DFT results

[LDA] cubic SrRuO3 (remark: not the ground state): total magnetic moment = 1.14 μB/formula unit
[r²SCAN+SOC] L12 Fe3Pt: total magnetic moment = 9.31 μB/formula unit